First-principles data

Within PBEsol+DMFT, TiZn$_2$ (No. 189) (on the lattice of ScZn2) is found to have a largest lasting moment of a d shell in the paramagnet of 0.475 μB, a largest instantaneous moment of a d shell of 1.845 μB and a mass enhancement of the quasiparticles of 1.403.
Within PBEsol+DMFT, Cr substituting for Mn in MgMnRh2 (P4/mmm) (1 in 8) is found to have a largest lasting moment of a d shell in the paramagnet of 3.760 μB and a largest instantaneous moment of a d shell of 3.896 μB.
The (100) surface of HfCo2Ga5 (I4/mmm) (3.9 Å film) was studied in PBEsol+DMFT, where its largest lasting moment of a d shell in the paramagnet equals 0.926 μB, its largest instantaneous moment of a d shell equals 1.585 μB and its mass enhancement of the quasiparticles equals 2.160.
Within PBEsol+DMFT, W6NiGa (Pm-3) is found to have a largest lasting moment of a d shell in the paramagnet of 0.088 μB, a largest instantaneous moment of a d shell of 1.099 μB and a mass enhancement of the quasiparticles of 1.096.
Nb$_{24}$Te$_7$Br (No. 65) (far pair) was studied in PBEsol+DMFT, where its largest lasting moment of a d shell in the paramagnet equals 0.103 μB and its largest instantaneous moment of a d shell equals 1.741 μB.
La$_6$FeBi$_2$ (No. 189) was studied in PBEsol+DMFT, where its largest lasting moment of a d shell in the paramagnet equals 0.775 μB, its largest instantaneous moment of a d shell equals 1.996 μB and its mass enhancement of the quasiparticles equals 1.160.
Within PBEsol+DMFT, Rh$_2$CoAl (No. 225) is found to have a largest lasting moment of a d shell in the paramagnet of 1.920 μB and a largest instantaneous moment of a d shell of 2.052 μB.
LuNi$_5$ (No. 191) (+1% uniaxial strain along [0001]) was studied in PBEsol+DMFT, where its largest lasting moment of a d shell in the paramagnet equals 0.181 μB, its largest instantaneous moment of a d shell equals 1.033 μB and its mass enhancement of the quasiparticles equals 1.769.
VCr$_2$CoRh$_4$ (No. 139) (at 1.5 GPa) was studied in PBEsol+DMFT, where its largest lasting moment of a d shell in the paramagnet equals 1.405 μB, its largest instantaneous moment of a d shell equals 2.491 μB and its mass enhancement of the quasiparticles equals 2.075.
L12 Fe$_3$Pt (No. 221) (+1.2% biaxial strain in the (110) plane) was studied in PBEsol+DMFT, where its largest lasting moment of a d shell in the paramagnet equals 2.291 μB and its largest instantaneous moment of a d shell equals 2.648 μB.
Within PBEsol+DMFT, MAX-phase Ti$_2$GaN (+1.5% uniaxial strain along [0001]) is found to have a largest lasting moment of a d shell in the paramagnet of 0.069 μB, a largest instantaneous moment of a d shell of 1.548 μB and a mass enhancement of the quasiparticles of 1.173.
A Pb dopant on a Bi site ($\mathrm{Pb_{Bi}}$) in MnBiSe$_2$I (No. 12) (1 in 6) was studied in PBEsol+DMFT (remark: not the ground state), where its largest lasting moment of a d shell in the paramagnet equals 4.816 μB and its largest instantaneous moment of a d shell equals 4.836 μB.